## Mo₂NbTi₂ (space group R3̄m)
revTPSS results
density ρ: 7.83 g/cc
total density of states (TDOS) at EF: 1.20 per eV per atom

## Ag₂AlInO₄ (space group C2/m)
r2SCAN results
volume per atom: 12.8 Å3/atom